Simulation summary

| crystal | space group | case | functional | remark | result | measured |
|---|---|---|---|---|---|---|
| Zn2OSe | I-42d | (110) surface, ending in Zn over OSe, from the bulk band edges | HSE | - | surface electron affinity 4.48 eV | - |
| LuRu3O9 | P21/m | (001) surface, ending in 2 O over 2 O and Ru2O, from the bulk band edges | r²SCAN | - | surface electron affinity 6.62 eV | - |
| Cd3SiO5 (tricadmium silicate) | #129 | (100) slab, outermost layer half a layer of Cd, subsurface O, from the bulk band edges | r²SCAN | - | surface electron affinity 4.35 eV | - |
| alpha-silicon nitride | #159 | (0001) slab, outermost layer 3 N, subsurface Si3N, from the bulk band edges | HSE | - | surface electron affinity 1.37 eV | Si3N4 (amorphous): surface electron affinity = 2.1 eV |
| TlCdSbBr6 | #149 | (11-20) slab, 3.6 Å thin film | rev-vdW-DF2 | - | surface electron affinity 4.36 eV | - |
| C4H14MnN8O6 | #2 | (111) slab, outermost layer H (out of CH3N), subsurface O, half a layer of H, half a layer of H, half a layer of H, O, N, CH2N (out of CH3N) and CH, from the bulk band edges | HSE | - | surface electron affinity 3.02 eV | - |
| C2H6N4O4PRb | #43 | (010) slab, outermost layer H (out of NH), subsurface NH (out of NH2), CO, O, H (out of NH2), NH, RbP, N (out of NH) and NH2, from the bulk band edges | HSE | - | surface electron affinity -0.43 eV | - |
| Sr3As2 | P-3m1 | (0001) surface, 13.5 Å film | r²SCAN | - | surface electron affinity 1.54 eV | - |
| CaFe2Ti2(PO4)6 | R3 | (01-12) surface, ending in CaO (out of CaO3) over O, from the bulk band edges | HSE | - | surface electron affinity 7.03 eV | - |
| KHS (potassium hydrogen sulfide) | #160 | (11-20) slab, 12.3 Å thin film | mBEEF | - | surface electron affinity 1.51 eV | - |
| AgSbS2 | P2/c | (010) surface, 11.4 Å film | HSE | - | surface electron affinity 3.50 eV | - |
| zeolite Li-A(BW) (LiAlSiO4·H2O) | - | (100) slab, outermost layer O, subsurface H2O, from the bulk band edges | r²SCAN | - | surface electron affinity 1.84 eV | - |
| GeP (germanium phosphide) | #160 | sheet, 3L | HSE06+D3(BJ) | doubtful | surface electron affinity 4.36 eV | - |
| Ag2FeSiS4 | #7 | (011) slab, outermost layer half a layer of Ag, subsurface S, from the bulk band edges | r²SCAN | - | surface electron affinity 4.68 eV | - |
| NiTeO4 | #74 | (110) slab, 6.4 Å thin film | r²SCAN | not the ground state | surface electron affinity 5.64 eV | - |
| strontium calcium silicide SrCaSi | #216 | (110) slab, 5.2 Å thin film | HSE12s | - | surface electron affinity 2.37 eV | - |
| BaSrSeS | #160 | (10-14) slab, outermost layer BaSrSeS, subsurface BaSrSeS, from the bulk band edges | r²SCAN+rVV10 | - | surface electron affinity 2.20 eV | - |
| BaRe2O8·H2O | #2 | (010) slab, outermost layer half a layer of O2H4, subsurface O, from the bulk band edges | HSE | - | surface electron affinity 3.38 eV | - |
| CoB4O7 (cobalt tetraborate) | #63 | (001) slab, outermost layer half a layer of O, subsurface half a layer of B, half a layer of O and CoB2O3, from the bulk band edges | r²SCAN+U | - | surface electron affinity 2.96 eV | - |
| Ca2LaSbO6 | #14 | (001) slab, 8.2 Å thin film | r²SCAN | doubtful: the cells may differ in a second way, such as a distortion that only some of them made, so their differences needn't come from the stated change | surface electron affinity 1.17 eV | - |
| CaLa2B10O19 (lanthanum calcium borate) | #5 | (001) slab, outermost layer half a layer of O, subsurface O and LaBO2, from the bulk band edges | r²SCAN | - | surface electron affinity 1.57 eV | - |
| CdI2 (cadmium(II) iodide) | - | S_I in a sheet, 1 out of 24 | HSE | - | electron affinity 5.78 eV | - |
| SO3 | P21/c | (100) surface, ending in half a plane of O over half a plane of S, half a plane of O, half a plane of S, half a plane of O and 2 O, from the bulk band edges | r²SCAN+rVV10 | - | surface electron affinity 3.58 eV | - |
| skutterudite Co2Ge3S3 | R-3 | (11-20) surface, ending in half a plane of S over Ge2S2, from the bulk band edges | r²SCAN | - | surface electron affinity 4.14 eV | - |
| copper mercury aluminum sulfide CuHg2AlS4 | #82 | (110) slab, outermost layer half a layer of CuHg, subsurface S, from the bulk band edges | HSE | - | surface electron affinity 5.51 eV | - |
| Li2O (lithia) | #136 | (101) slab, 12.4 Å thin film | DFT-LDA | - | surface electron affinity 1.32 eV | - |
| silver bismuth fluoride AgBi2F12 | #2 | (101) slab, outermost layer F, subsurface F and F, from the bulk band edges | r²SCAN+rVV10 | - | surface electron affinity 8.44 eV | - |
| silver cadmium gallium selenide AgCd2GaSe4 | #8 | (010) slab, 6.3 Å thin film | HSE03 | - | surface electron affinity 3.89 eV | - |
| calcium molybdenum oxide CaMoO3 | #14 | (100) slab, outermost layer CaO, subsurface O, from the bulk band edges | HSE | - | surface electron affinity 1.34 eV | - |
| LaNiO2(O2) | P-1 | (110) surface, ending in O over O and LaNi, from the bulk band edges | r²SCAN+U | - | surface electron affinity 4.30 eV | - |
| Cu2HgSiSe3S | #8 | (11-1) slab, outermost layer half a layer of Hg, subsurface Se, from the bulk band edges | HSE | - | surface electron affinity 4.27 eV | - |
| calcite-type cobalt(II) carbonate | - | (10-14) slab, outermost layer O, subsurface CoCO, from the bulk band edges | r²SCAN+U | - | surface electron affinity 3.65 eV | - |